DFT results

Q: What does r²SCAN+rVV10 give for IrMnTe4 (P2/m, no. 10)?
A: The unit-cell volume (Z = 1) is 152.1 Å³.

Task: estimate the rev-vdW-DF2 result for GaSi2Ge (R3m, no. 160).
Answer: unit-cell volume (hexagonal axes) 222.5 Å³ and number of formula units Z 3

Task: estimate the r²SCAN+rVV10 result for Co4NiPtGa6 (I4/mmm, no. 139).
Answer: unit-cell volume 289.4 Å³ and number of atoms in the cell 24

Task: estimate the r²SCAN result for ordered Hf0.5Ti0.5O2 (P2_1, no. 4).
Answer: unit-cell volume 122.8 Å³, number of atoms in the cell 12 and volume per atom 10.23 Å³

Q: What does HSEsol give for Nb6WSi (Pm-3, no. 200)?
A: The unit-cell volume is 133.3 Å³ and the number of atoms in the cell is 8.

Task: estimate the GGA-PBE result for ZnNb2Se6 (P42/mnm).
Answer: unit-cell volume 429.9 Å³ and number of atoms in the cell 18

Q: What does r²SCAN give for Ti4C3O (R-3m, no. 166)?
A: The unit-cell volume (hexagonal axes, 24 atoms) is 242.6 Å³.

Q: What does vdW-DF3-opt2 give for NbTeS4 (P-1, no. 2)?
A: The unit-cell volume (24 atoms) is 556.8 Å³ and the volume per atom is 23.20 Å³.

Q: What does PBE+U give for Rb2MnSn2O6 (C2221)?
A: The unit-cell volume is 901.1 Å³, the number of atoms in the cell is 44 and the volume per atom is 20.48 Å³.

Task: estimate the rev-vdW-DF2 result for Ti3PtS6Se2 (P3m1, no. 156).
Answer: unit-cell volume (12 atoms) 241.4 Å³

Q: What does r²SCAN+rVV10 give for Ge2ZrF8 (C2/m, no. 12)?
A: The unit-cell volume (22 atoms) is 331.3 Å³.

Q: What does GFN1-xTB (tight binding) give for ordered Ga0.5Al0.5P (P-4m2, no. 115)?
A: The unit-cell volume (4 atoms) is 87.65 Å³.

Task: estimate the non-SCC DFTB (tight binding) result for 24R-SiC (R3m, no. 160).
Answer: unit-cell volume (hexagonal axes) 505.9 Å³ and number of formula units Z 24

Q: What does r²SCAN give for Zr6MnTe2 (P-62m, no. 189)?
A: The unit-cell volume is 194.6 Å³ and the number of formula units Z is 1.

Q: What does PET-OMat-S (machine-learned potential) give for spinel MgSc2Se4 (Fd-3m)?
A: The unit-cell volume (56 atoms) is 1420 Å³.

Task: estimate the r²SCAN result for Ca2Cu2Ga (Immm, no. 71).
Answer: unit-cell volume (10 atoms) 205.0 Å³ and volume per atom 20.50 Å³